DFT results

## rhombohedral V₃Nb₃Sb₂ [R32, #155]
DFT (r2SCAN) results
permittivity at 633 nm (ε1): -0.15
permittivity at 633 nm (ε2): 31

## monoclinic RhLa₃C₄ [C2/m, #12]
DFT (r2SCAN) results
permittivity at 633 nm (ε1): -2.6
permittivity at 633 nm (ε2): 9.1

## orthorhombic RhSb₂ [Pnnm, #58]
DFT (r2SCAN) results
permittivity at 633 nm (ε1): 16
permittivity at 633 nm (ε2): 14

## tetragonal SnPd₄Sr₂As₃ [P-4m2, #115]
DFT (r2SCAN) results
permittivity at 633 nm (ε1): -7.0
permittivity at 633 nm (ε2): 8.9

## orthorhombic NiMg₁₄Y [Amm2, #38]
DFT (r2SCAN) results
permittivity at 633 nm (ε1): -25
permittivity at 633 nm (ε2): 16

## orthorhombic Ga₉Rh₂Mg₃ [Immm, #71]
DFT (r2SCAN) results
permittivity at 633 nm (ε1): -1.6
permittivity at 633 nm (ε2): 31

## rhombohedral Cr₃V₄ [R-3m, #166]
DFT (r2SCAN) results
permittivity at 633 nm (ε1): -0.16
permittivity at 633 nm (ε2): 32

## monoclinic Al₅Ni₂Zr₄ [P2/m, #10]
DFT (r2SCAN) results
permittivity at 633 nm (ε1): 1.9
permittivity at 633 nm (ε2): 24

## cubic La₆SrTe₈ [Fm-3m, #225]
r²SCAN+rVV10 results
permittivity at 633 nm (ε1): 3.6
permittivity at 633 nm (ε2): 2.6

## NdPt2Ge2 [P4/nmm]
DFT (r2SCAN) results
permittivity at 633 nm (ε1): -4.6
permittivity at 633 nm (ε2): 12

## trigonal In₃Au₄Y₂ [P-3m1, #164]
DFT (r2SCAN) results
permittivity at 633 nm (ε1): -19
permittivity at 633 nm (ε2): 18

## rhombohedral CoSrGe₂ [R-3m, #166]
DFT (r2SCAN) results
permittivity at 633 nm (ε1): -1.9
permittivity at 633 nm (ε2): 9.4

## cubic GaLa₃Br₃ [Pm-3m, #221]
r²SCAN+rVV10 results
permittivity at 633 nm (ε1): -0.14
permittivity at 633 nm (ε2): 7.7

## orthorhombic In₇Cu₅La [Imm2, #44]
DFT (r2SCAN) results
permittivity at 633 nm (ε1): -18
permittivity at 633 nm (ε2): 30

## monoclinic La₆TeSe₃S₂ [C2/m, #12]
r²SCAN+rVV10 results
permittivity at 633 nm (ε1): -1.5
permittivity at 633 nm (ε2): 2.4

## ScZrCu10 [Pmmm]
DFT (r2SCAN) results
permittivity at 633 nm (ε1): -6.7
permittivity at 633 nm (ε2): 16